DFT results

crystal  space group  method  S$_{vib}$(50 K) [J/(mol K)]  S$_{vib}$(100 K) [J/(mol K)]  S$_{vib}$(200 K) [J/(mol K)]  S$_{vib}$(298 K) [J/(mol K)]  S$_{vib}$(600 K) [J/(mol K)]  S$_{vib}$(1000 K) [J/(mol K)]
DyPt3B  P4mm, No. 99  r²SCAN  26.5  73.0  138.0  181.5  264.0  327.0
Ca$_{5}$Ir$_{3}$O$_{12}$  P$\bar{6}$2m, No. 189  r²SCAN  18  80  234  374  678  922